Computed values

[BEEF-vdW] Ca3Pd15Bi2 [P63/mmc]: cell volume V = 728.4 Å³, number of formula units Z = 2, volume per atom = 18.21 Å³